{"compound": "Mg₃Sr₂Si₄", "space_group": "C2/m, no. 12", "method": "r2SCAN meta-GGA", "remark": "metallic, and in good metals electrons carry most of the heat", "bulk over shear modulus": 1.40, "longitudinal sound speed [km/s]": 6.10, "transverse sound speed [km/s]": 3.69, "mean sound speed [km/s]": 4.08, "Debye temperature [K]": 428, "minimum lattice thermal conductivity [W/(m K)]": 0.93}